Q: What does r2SCAN+U give for trigonal MgNiCoF6 [No. 163]?
A: The molar heat capacity at constant volume at 50 K is 21.6 J/(mol K), the molar heat capacity at constant volume at 100 K is 75.6 J/(mol K), the molar heat capacity at constant volume at 200 K is 153.9 J/(mol K), the molar heat capacity at constant volume at 298 K is 186.3 J/(mol K), the molar heat capacity at constant volume at 600 K is 214.2 J/(mol K) and the molar heat capacity at constant volume at 1000 K is 220.5 J/(mol K).

Q: What does r²SCAN give for HfCuGe [I4/mmm]?
A: The molar heat capacity at constant volume at 50 K is 21.6 J/(mol K), the molar heat capacity at constant volume at 100 K is 49.2 J/(mol K), the molar heat capacity at constant volume at 200 K is 66.6 J/(mol K), the molar heat capacity at constant volume at 298 K is 70.8 J/(mol K), the molar heat capacity at constant volume at 600 K is 73.8 J/(mol K) and the molar heat capacity at constant volume at 1000 K is 74.4 J/(mol K).

Q: What does r²SCAN give for triclinic bismuth orthoniobate (BiNbO4) [No. 2]?
A: The molar heat capacity at constant volume at 50 K is 25.2 J/(mol K), the molar heat capacity at constant volume at 100 K is 56.4 J/(mol K), the molar heat capacity at constant volume at 200 K is 97.8 J/(mol K), the molar heat capacity at constant volume at 298 K is 118.8 J/(mol K), the molar heat capacity at constant volume at 600 K is 139.8 J/(mol K) and the molar heat capacity at constant volume at 1000 K is 145.8 J/(mol K).
In experiments on BiNbO4 (phase not stated), the heat capacity is 121.3 J/(mol K) (298.15 K).

Task: estimate the r²SCAN result for tetragonal MnFe7 [No. 139].
Answer: molar heat capacity at constant volume at 50 K 32.8 J/(mol K), molar heat capacity at constant volume at 100 K 105.6 J/(mol K), molar heat capacity at constant volume at 200 K 166.4 J/(mol K), molar heat capacity at constant volume at 298 K 183.2 J/(mol K), molar heat capacity at constant volume at 600 K 195.2 J/(mol K) and molar heat capacity at constant volume at 1000 K 198.4 J/(mol K)

Task: estimate the r²SCAN result for orthorhombic HoCr6Ge6 [No. 38].
Answer: molar heat capacity at constant volume at 50 K 79 J/(mol K), molar heat capacity at constant volume at 100 K 195 J/(mol K), molar heat capacity at constant volume at 200 K 281 J/(mol K), molar heat capacity at constant volume at 298 K 303 J/(mol K), molar heat capacity at constant volume at 600 K 318 J/(mol K) and molar heat capacity at constant volume at 1000 K 322 J/(mol K)

Task: estimate the r2SCAN+rVV10 result for BaAu2GeSe4 [I222].
Answer: molar heat capacity at constant volume at 50 K 96.8 J/(mol K), molar heat capacity at constant volume at 100 K 148.8 J/(mol K), molar heat capacity at constant volume at 200 K 182.4 J/(mol K), molar heat capacity at constant volume at 298 K 191.2 J/(mol K), molar heat capacity at constant volume at 600 K 197.6 J/(mol K) and molar heat capacity at constant volume at 1000 K 198.4 J/(mol K)

Task: estimate the r²SCAN result for cubic CuCo4GaSe8 [No. 216].
Answer: molar heat capacity at constant volume at 50 K 70 J/(mol K), molar heat capacity at constant volume at 100 K 192 J/(mol K), molar heat capacity at constant volume at 200 K 293 J/(mol K), molar heat capacity at constant volume at 298 K 322 J/(mol K), molar heat capacity at constant volume at 600 K 342 J/(mol K) and molar heat capacity at constant volume at 1000 K 347 J/(mol K)

Q: What does r²SCAN give for rhombohedral SrRu2O8 [No. 148]?
A: The molar heat capacity at constant volume at 50 K is 68 J/(mol K), the molar heat capacity at constant volume at 100 K is 132 J/(mol K), the molar heat capacity at constant volume at 200 K is 186 J/(mol K), the molar heat capacity at constant volume at 298 K is 213 J/(mol K), the molar heat capacity at constant volume at 600 K is 252 J/(mol K) and the molar heat capacity at constant volume at 1000 K is 265 J/(mol K).

Task: estimate the r²SCAN result for orthorhombic SrPtIn2 [No. 63].
Answer: molar heat capacity at constant volume at 50 K 52.4 J/(mol K), molar heat capacity at constant volume at 100 K 82.8 J/(mol K), molar heat capacity at constant volume at 200 K 95.2 J/(mol K), molar heat capacity at constant volume at 298 K 97.6 J/(mol K), molar heat capacity at constant volume at 600 K 99.2 J/(mol K) and molar heat capacity at constant volume at 1000 K 99.6 J/(mol K)

Q: What does r2SCAN+rVV10 give for orthorhombic Sn2SeS [No. 31]?
A: The molar heat capacity at constant volume at 50 K is 44.4 J/(mol K), the molar heat capacity at constant volume at 100 K is 74.0 J/(mol K), the molar heat capacity at constant volume at 200 K is 91.6 J/(mol K), the molar heat capacity at constant volume at 298 K is 96.0 J/(mol K), the molar heat capacity at constant volume at 600 K is 98.8 J/(mol K) and the molar heat capacity at constant volume at 1000 K is 99.6 J/(mol K).

Q: What does r2SCAN+U give for BaMn2(PO4)2 [R-3]?
A: The molar heat capacity at constant volume at 50 K is 43 J/(mol K), the molar heat capacity at constant volume at 100 K is 105 J/(mol K), the molar heat capacity at constant volume at 200 K is 182 J/(mol K), the molar heat capacity at constant volume at 298 K is 226 J/(mol K), the molar heat capacity at constant volume at 600 K is 287 J/(mol K) and the molar heat capacity at constant volume at 1000 K is 309 J/(mol K).

Task: estimate the r2SCAN+rVV10 result for monoclinic Sr5As2P6 [No. 12].
Answer: molar heat capacity at constant volume at 50 K 92 J/(mol K), molar heat capacity at constant volume at 100 K 191 J/(mol K), molar heat capacity at constant volume at 200 K 272 J/(mol K), molar heat capacity at constant volume at 298 K 298 J/(mol K), molar heat capacity at constant volume at 600 K 317 J/(mol K) and molar heat capacity at constant volume at 1000 K 321 J/(mol K)

Task: estimate the r²SCAN result for monoclinic LiPr2(CN2)2F3 [No. 15].
Answer: molar heat capacity at constant volume at 50 K 34 J/(mol K), molar heat capacity at constant volume at 100 K 102 J/(mol K), molar heat capacity at constant volume at 200 K 186 J/(mol K), molar heat capacity at constant volume at 298 K 222 J/(mol K), molar heat capacity at constant volume at 600 K 263 J/(mol K) and molar heat capacity at constant volume at 1000 K 282 J/(mol K)

Task: estimate the r²SCAN result for triclinic Cu2InAlSe3S [No. 1].
Answer: molar heat capacity at constant volume at 50 K 65.6 J/(mol K), molar heat capacity at constant volume at 100 K 124.0 J/(mol K), molar heat capacity at constant volume at 200 K 170.4 J/(mol K), molar heat capacity at constant volume at 298 K 184.8 J/(mol K), molar heat capacity at constant volume at 600 K 196.0 J/(mol K) and molar heat capacity at constant volume at 1000 K 198.4 J/(mol K)

Task: estimate the r2SCAN+rVV10 result for KNH2 [P21/m].
Answer: molar heat capacity at constant volume at 50 K 16.8 J/(mol K), molar heat capacity at constant volume at 100 K 36.4 J/(mol K), molar heat capacity at constant volume at 200 K 56.0 J/(mol K), molar heat capacity at constant volume at 298 K 64.8 J/(mol K), molar heat capacity at constant volume at 600 K 75.2 J/(mol K) and molar heat capacity at constant volume at 1000 K 82.4 J/(mol K)

Q: What does r2SCAN+U give for rhombohedral LiLa2FeO6 [No. 148]?
A: The molar heat capacity at constant volume at 50 K is 34 J/(mol K), the molar heat capacity at constant volume at 100 K is 82 J/(mol K), the molar heat capacity at constant volume at 200 K is 157 J/(mol K), the molar heat capacity at constant volume at 298 K is 196 J/(mol K), the molar heat capacity at constant volume at 600 K is 233 J/(mol K) and the molar heat capacity at constant volume at 1000 K is 243 J/(mol K).

Task: estimate the r²SCAN result for La6MnGe2S14 [P3].
Answer: molar heat capacity at constant volume at 50 K 150 J/(mol K), molar heat capacity at constant volume at 100 K 331 J/(mol K), molar heat capacity at constant volume at 200 K 481 J/(mol K), molar heat capacity at constant volume at 298 K 527 J/(mol K), molar heat capacity at constant volume at 600 K 561 J/(mol K) and molar heat capacity at constant volume at 1000 K 568 J/(mol K)

Task: estimate the r²SCAN result for rhombohedral Zr3ON [No. 148].
Answer: molar heat capacity at constant volume at 50 K 14.0 J/(mol K), molar heat capacity at constant volume at 100 K 47.5 J/(mol K), molar heat capacity at constant volume at 200 K 87.5 J/(mol K), molar heat capacity at constant volume at 298 K 104.5 J/(mol K), molar heat capacity at constant volume at 600 K 119.0 J/(mol K) and molar heat capacity at constant volume at 1000 K 122.5 J/(mol K)

Q: What does r²SCAN give for orthorhombic LiSi2N3 [No. 36]?
A: The molar heat capacity at constant volume at 50 K is 2.4 J/(mol K), the molar heat capacity at constant volume at 100 K is 16.8 J/(mol K), the molar heat capacity at constant volume at 200 K is 56.4 J/(mol K), the molar heat capacity at constant volume at 298 K is 85.2 J/(mol K), the molar heat capacity at constant volume at 600 K is 126.0 J/(mol K) and the molar heat capacity at constant volume at 1000 K is 139.8 J/(mol K).

Q: What does r2SCAN+U give for triclinic BiVO(PO4) [No. 2]?
A: The molar heat capacity at constant volume at 50 K is 24.8 J/(mol K), the molar heat capacity at constant volume at 100 K is 60.8 J/(mol K), the molar heat capacity at constant volume at 200 K is 111.2 J/(mol K), the molar heat capacity at constant volume at 298 K is 140.8 J/(mol K), the molar heat capacity at constant volume at 600 K is 177.6 J/(mol K) and the molar heat capacity at constant volume at 1000 K is 191.2 J/(mol K).

Q: What does r2SCAN+rVV10 give for SrMgTe2 [R-3m]?
A: The molar heat capacity at constant volume at 50 K is 47.6 J/(mol K), the molar heat capacity at constant volume at 100 K is 79.2 J/(mol K), the molar heat capacity at constant volume at 200 K is 93.6 J/(mol K), the molar heat capacity at constant volume at 298 K is 96.8 J/(mol K), the molar heat capacity at constant volume at 600 K is 99.2 J/(mol K) and the molar heat capacity at constant volume at 1000 K is 99.6 J/(mol K).

Task: estimate the r2SCAN+U result for monoclinic CrSnF4 [No. 15].
Answer: molar heat capacity at constant volume at 50 K 33.6 J/(mol K), molar heat capacity at constant volume at 100 K 73.8 J/(mol K), molar heat capacity at constant volume at 200 K 115.8 J/(mol K), molar heat capacity at constant volume at 298 K 131.4 J/(mol K), molar heat capacity at constant volume at 600 K 144.6 J/(mol K) and molar heat capacity at constant volume at 1000 K 147.6 J/(mol K)

Q: What does r²SCAN give for triclinic CaAg2ZnF8 [No. 2]?
A: The molar heat capacity at constant volume at 50 K is 68 J/(mol K), the molar heat capacity at constant volume at 100 K is 149 J/(mol K), the molar heat capacity at constant volume at 200 K is 233 J/(mol K), the molar heat capacity at constant volume at 298 K is 264 J/(mol K), the molar heat capacity at constant volume at 600 K is 289 J/(mol K) and the molar heat capacity at constant volume at 1000 K is 295 J/(mol K).

Task: estimate the r²SCAN result for orthorhombic Tl2Au4S3 [No. 59].
Answer: molar heat capacity at constant volume at 50 K 123.3 J/(mol K), molar heat capacity at constant volume at 100 K 162.0 J/(mol K), molar heat capacity at constant volume at 200 K 198.9 J/(mol K), molar heat capacity at constant volume at 298 K 211.5 J/(mol K), molar heat capacity at constant volume at 600 K 221.4 J/(mol K) and molar heat capacity at constant volume at 1000 K 223.2 J/(mol K)

Task: estimate the r2SCAN+rVV10 result for hexagonal LiMnO4·3H2O [No. 186].
Answer: molar heat capacity at constant volume at 50 K 38 J/(mol K), molar heat capacity at constant volume at 100 K 93 J/(mol K), molar heat capacity at constant volume at 200 K 171 J/(mol K), molar heat capacity at constant volume at 298 K 218 J/(mol K), molar heat capacity at constant volume at 600 K 279 J/(mol K) and molar heat capacity at constant volume at 1000 K 312 J/(mol K)

Q: What does r²SCAN give for tetragonal silver lanthanum double molybdate (LaAgMo2O8) [No. 82]?
A: The molar heat capacity at constant volume at 50 K is 60 J/(mol K), the molar heat capacity at constant volume at 100 K is 125 J/(mol K), the molar heat capacity at constant volume at 200 K is 194 J/(mol K), the molar heat capacity at constant volume at 298 K is 230 J/(mol K), the molar heat capacity at constant volume at 600 K is 275 J/(mol K) and the molar heat capacity at constant volume at 1000 K is 290 J/(mol K).

Q: What does r2SCAN+U give for Ba2MnO3 [C2/c]?
A: The molar heat capacity at constant volume at 50 K is 38.4 J/(mol K), the molar heat capacity at constant volume at 100 K is 79.8 J/(mol K), the molar heat capacity at constant volume at 200 K is 118.2 J/(mol K), the molar heat capacity at constant volume at 298 K is 133.2 J/(mol K), the molar heat capacity at constant volume at 600 K is 145.2 J/(mol K) and the molar heat capacity at constant volume at 1000 K is 148.2 J/(mol K).

Task: estimate the r2SCAN+rVV10 result for monoclinic K3Y2ScS6 [No. 12].
Answer: molar heat capacity at constant volume at 50 K 66 J/(mol K), molar heat capacity at constant volume at 100 K 172 J/(mol K), molar heat capacity at constant volume at 200 K 254 J/(mol K), molar heat capacity at constant volume at 298 K 277 J/(mol K), molar heat capacity at constant volume at 600 K 294 J/(mol K) and molar heat capacity at constant volume at 1000 K 298 J/(mol K)

Q: What does r2SCAN+rVV10 give for orthorhombic Pb6LaO7Br [No. 63]?
A: The molar heat capacity at constant volume at 50 K is 132 J/(mol K), the molar heat capacity at constant volume at 100 K is 213 J/(mol K), the molar heat capacity at constant volume at 200 K is 297 J/(mol K), the molar heat capacity at constant volume at 298 K is 332 J/(mol K), the molar heat capacity at constant volume at 600 K is 362 J/(mol K) and the molar heat capacity at constant volume at 1000 K is 369 J/(mol K).

Task: estimate the r2SCAN+U result for orthorhombic KV(HPO3)2 [No. 36].
Answer: molar heat capacity at constant volume at 50 K 37 J/(mol K), molar heat capacity at constant volume at 100 K 86 J/(mol K), molar heat capacity at constant volume at 200 K 145 J/(mol K), molar heat capacity at constant volume at 298 K 181 J/(mol K), molar heat capacity at constant volume at 600 K 242 J/(mol K) and molar heat capacity at constant volume at 1000 K 271 J/(mol K)

Q: What does r2SCAN+rVV10 give for monoclinic Rb3InS3 [No. 12]?
A: The molar heat capacity at constant volume at 50 K is 84.7 J/(mol K), the molar heat capacity at constant volume at 100 K is 128.8 J/(mol K), the molar heat capacity at constant volume at 200 K is 158.2 J/(mol K), the molar heat capacity at constant volume at 298 K is 166.6 J/(mol K), the molar heat capacity at constant volume at 600 K is 172.2 J/(mol K) and the molar heat capacity at constant volume at 1000 K is 173.6 J/(mol K).

Q: What does r²SCAN give for orthorhombic indium orthovanadate (InVO4)?
A: The molar heat capacity at constant volume at 50 K is 17.4 J/(mol K), the molar heat capacity at constant volume at 100 K is 46.8 J/(mol K), the molar heat capacity at constant volume at 200 K is 88.2 J/(mol K), the molar heat capacity at constant volume at 298 K is 109.8 J/(mol K), the molar heat capacity at constant volume at 600 K is 135.6 J/(mol K) and the molar heat capacity at constant volume at 1000 K is 144.0 J/(mol K).